Computed values

| Formula | Symmetry | Method | Unit-cell volume [Å³] | Number of atoms in the cell | Volume per atom [Å³] |
|---|---|---|---|---|---|
| HfNi2P2 | #164 | vdW-DF-C09 | 70.23 | 5 | 14.05 |